CaH3SBr3 [Cm] by DFT-HSE06 -> calculated Eg 5.60 eV